TaSiCSn [#160] / PET-OMat-S (machine-learned potential) / unit cell volume (hexagonal axes): 211.3 Å³ / number of atoms in the cell: 12 / volume per atom: 17.61 Å³
Ag6RbCsTe4 [#12] / GGA-PBEsol / unit cell volume: 853.9 Å³ / number of formula units Z: 2
Co2MgO3 [#156] / GGA-PBE / unit cell volume (Z = 2): 143.4 Å³
GeSn3O8 [#12] / PET-MAD-S 1.6+D3(BJ) (machine-learned potential) / volume of the unit cell: 270.6 Å³ / number of formula units Z: 2
cesium platinum iodide (Cs2PtI6) [#225] / GGA-PBEsol / conventional cell volume (36 atoms): 1437 Å³
BiAuSr [#216] / GGA-PBEsol / conventional cell volume (12 atoms): 351.9 Å³ / volume per atom: 29.32 Å³
AgNaTe6 [#123] / r²SCAN+rVV10 / unit cell volume (8 atoms): 232.5 Å³
Ti2ZnMg3O8 [#166] / r²SCAN / unit-cell volume (hexagonal axes): 443.5 Å³ / number of atoms in the cell: 42 / volume per atom: 10.56 Å³